Calculated properties

EuSrNb4O12 [Amm2] / PBE+U / volume of the conventional unit cell (Z = 2): 517.0 Å³ / volume per atom: 14.36 Å³
HfNb2CN2 [P-3m1] / DFT (PBEsol) / volume of the unit cell (Z = 1): 66.10 Å³
Ti2MoNi [P4/mmm] / rev-vdW-DF2 / conventional cell volume: 58.04 Å³ / number of formula units Z: 1 / volume per atom: 14.51 Å³
ZrVCN [Pmma] / DFT (PBEsol) / volume of the conventional unit cell (Z = 2): 84.18 Å³ / volume per atom: 10.52 Å³